r²SCAN predicts that NaLiIrCl6 (#163) has a cell volume of 410.0 Å³, a number of atoms in the cell of 18 and a volume per atom of 22.78 Å³.

PET-OMat-S (machine-learned potential) predicts that Cu3HgCo4S8 (R-3m) has a cell volume (hexagonal axes, 48 atoms) of 805.3 Å³.

vdW-DF3-opt2 gives Pt5Ge (#2) a cell volume (6 atoms) of 92.18 Å³.

GGA-PBEsol gives Ag2CdGeSeTe3 (#8) a cell volume of 473.6 Å³, a number of atoms in the cell of 16 and a volume per atom of 29.60 Å³.

GGA-PBEsol predicts that Ta3Nb2VN6 (#150) has a cell volume of 131.6 Å³ and a number of atoms in the cell of 12.

r2SCAN+rVV10 predicts that Ag5Cl7 (#2) has a cell volume (Z = 1) of 258.6 Å³ and a volume per atom of 21.55 Å³.

GGA-PBEsol predicts that rock-salt SnSe has a cell volume of 210.7 Å³, a number of atoms in the cell of 8 and a volume per atom of 26.34 Å³.

vdW-DF2 predicts that IrSn2Pb2 (#30) has a cell volume of 296.2 Å³ and a number of formula units Z of 2.

PET-OMat-S (machine-learned potential) predicts that V3TiC2Ge2 (#156) has a cell volume of 97.89 Å³, a number of formula units Z of 1 and a volume per atom of 12.24 Å³.

GGA-PBEsol predicts that ZnGaNO (#26) has a cell volume (8 atoms) of 93.20 Å³.

GGA-PBE gives CuV2O6 (#12) a cell volume of 232.8 Å³, a number of atoms in the cell of 18 and a volume per atom of 12.93 Å³.

r²SCAN gives Sr2ZnTe2F2 (P-4m2) a cell volume (7 atoms) of 168.0 Å³.

optB88-vdW predicts that TiMoNiAu (#99) has a cell volume of 60.46 Å³ and a number of atoms in the cell of 4.

r2SCAN+rVV10 gives Na2Ba2BiSb (P-6m2) a cell volume (Z = 1) of 211.4 Å³.

r2SCAN+rVV10 gives CsSr10SnSb9 (Iba2) a cell volume (84 atoms) of 2924 Å³.

mBEEF predicts that Ta2W5 (#12) has a cell volume (Z = 2) of 221.9 Å³.